## SbOF (P21/m)
r²SCAN+rVV10 results
effective mass of electrons along the crystallographic a axis: 0.49 m_e
effective electron mass along c*: 2.5 m_e
electron effective mass along the b axis: 4.0 m_e

## BaFe(AsO4)2 (C2/m)
r²SCAN+U results
remark: has imaginary modes
softest phonon mode frequency (negative if unstable): -78 cm^-1
maximum phonon frequency: 893 cm^-1
highest Γ-point LO phonon wavenumber: 893 cm^-1

## Rb2AgAsS4 (P-1), Cl substituting for S (site 3 of 4), 1 in 16
PBEsol results
total magnetic moment per cell: 1 μB
largest local magnetic moment (spin contribution): 0.154 μB

## Zn13Rb (Fm-3c)
r2SCAN results
principal EFG component V_zz at the Rb site: 0.00 ×10²¹ V/m²

## Sb2SSeTe (C2/m), two-dimensional crystal, 2 layers thick
HISS results
calculated energy band gap: 0.7 eV

## BiPtTe (Pmn21)
r²SCAN+rVV10 results
R at λ = 450 nm: 55 %
R at λ = 550 nm: 52 %
R at λ = 633 nm: 55 %
R at λ = 650 nm: 55 %

## Pb2AgLiCl6 (R3)
r2SCAN results
effective mass of electrons: 1.40 m_e

## Pm-3m SrTiO3(100)/I41/a SrMoO4(001) interface
r²SCAN+rVV10 with HSE06 band edges results
VBM of SrTiO3 relative to SrMoO4: 2.01 eV
CBM of SrTiO3 relative to SrMoO4: 0.165 eV

## CoTa5 (Cmmm)
PBEsol results
remark: without LO-TO splitting
ω_max(Γ): 193 cm^-1

## MnAc2SbS6 (P21/c)
r2SCAN results
Mn 3d electron count per atom (filled states): 5.3
Mn 3d-band center vs. E_F (occupied states): -3.02 eV
Ac 6d electron count per atom (filled states): 1.7
Ac 5f electron count per atom (filled states): 0.4
Ac 5f-band center vs. E_F (occupied states): -2.56 eV
Sb 5s electron count per atom (filled states): 1.7

## HfSrF6 (Cmme), spin polarisation off
r2SCAN results
heat of formation: -4.2 eV atom⁻¹

## Ag5Sb (P-62m)
r2SCAN results
principal EFG component V_zz at the Sb site: -7.66 ×10²¹ V/m²
asymmetry parameter η of the Sb EFG tensor: 0.00
absolute value of the nuclear quadrupole coupling constant of antimony: 101 MHz
highest ν_NQR(Sb): 30.2 MHz

## Mn2AgCl8 (P-1)
r²SCAN+U+rVV10 results
n-type DOS effective mass: 17 m_e
electron effective density of states (Nc) at room temperature: 1.8e+21 cm⁻³
gap to the next-higher conduction band in the same spin channel: 0.39 eV
effective hole mass: 8.7 m_e
density-of-states mass m_d* for holes: 11 m_e
hole effective density of states (Nv) at room temperature: 9e+20 cm⁻³

## Y2GeO5 (Pnma)
r2SCAN results
r2SCAN-calculated gap in the absence of spin-orbit effects: 4.29 eV

## Fe4PdCr (F-43m)
HSE06 results
cell volume per atom: 14 Å3/atom

## La3Ba4F17 (P1), Mg at the La position, Wyckoff 1a (0.34, 0.21, 0.91), at the chemical potential limit that most favors the defect
r²SCAN with HSE06 band edges results
formation energy with the Fermi level at midgap: -1.00 eV

## Ba4AsTe2Cl (P2/m)
r²SCAN+rVV10 results
n-type DOS effective mass: 0.53 m_e
electron effective density of states (Nc) at room temperature: 9.7e+18 cm⁻³
ΔE to next CB: 0.00 eV
effective hole mass: 0.67 m_e
density-of-states mass m_d* for holes: 0.89 m_e
hole effective density of states (Nv) at room temperature: 2.1e+19 cm⁻³

## PtOsZr2Sb2 (I-42d)
r2SCAN results
Sb 5s electron count per atom (filled states): 1.5
VBM-referenced center of mass of the occupied Sb 5s partial DOS: -10.04 eV
Sb 5p electron count per atom (filled states): 3.5
VBM-referenced center of mass of the occupied Sb 5p partial DOS: -3.52 eV

## BaAgCs2Br5 (Cmc21)
r²SCAN+rVV10 results
distance between the nearest silver and bromine atoms: 2.63 Å
distance between the nearest barium and bromine atoms: 3.14 Å
distance between the nearest cesium and bromine atoms: 3.53 Å

## PtSi3P2 (P1)
r2SCAN results
centre of the most intense infrared absorption band: 517 cm^-1
highest infrared intensity among the vibrational modes: 244 km/mol
sum of IR intensities: 1460 km/mol
largest ω_LO among the polar modes: 525 cm^-1

## Sc2Ba3O6 (I4/mmm)
HSE06 results
calculated direct gap E_g^dir: 3.42 eV

## FeCuSe4 (P2/m)
r2SCAN results
C44: 32.9 GPa
C55: 44.0 GPa
C66: 25.5 GPa
C15: -1.0 GPa
C25: 1.2 GPa
C35: 7.7 GPa

## SnIn2S (I-42d), under uniaxial strain of +0.75% in the [110] direction
revTPSS results
calculated energy band gap: 0.0 eV

## AlHfSr2O6 (Fm-3m)
MACE-MPA-0 (machine-learned potential) results
G_H: 69.52 GPa
E_Hill: 180.5 GPa
elastic constant C11: 254.9 GPa
elastic constant C12: 96.16 GPa
elastic constant C44: 63.63 GPa
Poisson's ratio ν_H in the Hill approximation: 0.298

## Zn3RuMg2 (R-3m)
r2SCAN results
Drude plasma energy ħΩ_p: 3.58 eV
r.m.s. Fermi speed: 4.87 ×10⁵ m/s
ρ·λ: 19.8 ×10⁻¹⁶ Ω m²
minimum plasma frequency: 3.44 eV
maximum plasma frequency: 3.84 eV
ρ × λ (best axis): 18.1 ×10⁻¹⁶ Ω m²

## BaGe2O5 (Cmce)
PBEsol results
net magnetic moment μ: 0.0 μ_B/atom

## amorphous Mo70Ge30
r2SCAN results
remark: a learned potential made the glass; some cells are partly ordered; this method failed its lab check
thermal conductivity (electron + phonon) at 600 K: 10.3 W/m·K

## brannerite-type V2ZnO6 (C2/m), Zn interstitial, at the defect's most favorable μ limit
r²SCAN with HSE06 band edges results
remark: further charges may be stable
formation energy in the +2 charge state with the Fermi level at the valence band maximum: -3.09 eV
formation energy in the +1 charge state with the Fermi level at the valence band maximum: -0.59 eV

## SnBeAsP (I212121), P-site vacancy, at the defect's most favorable μ limit
r²SCAN with HSE06 band edges results
formation energy with the Fermi level at midgap: 1.55 eV

## AlCd2CuSeS3 (Cm)
r2SCAN results
bulk modulus K: 68 GPa

## Mn2TaTi (P4/mmm)
r2SCAN results
C11: 304 GPa
C12: 179 GPa
C13: 116 GPa
C33: 382 GPa
C44: 62.1 GPa
C66: 128 GPa

## C2H2AgClN2S2 (P212121), (001) facet, S termination above Ag
r²SCAN+rVV10 results
change in distance of the outermost S atoms from the slab midplane on relaxation: 0.11 Å